DFT results

Q: What does r2SCAN+U give for TlZnCrF6 in P312?
A: The cell volume (Z = 1) is 146.3 Å³.

Task: estimate the rev-vdW-DF2 result for GaBN2 in Pmm2.
Answer: unit cell volume 91.27 Å³ and number of formula units Z 2

Task: estimate the MACE-MPA-0 (machine-learned potential) result for IrCu in Cmmm.
Answer: unit cell volume (4 atoms) 54.64 Å³

Task: estimate the PBEsol result for Na2Ni2PdSe4 in C2/m.
Answer: volume of the unit cell (18 atoms) 368.9 Å³ and volume per atom 20.49 Å³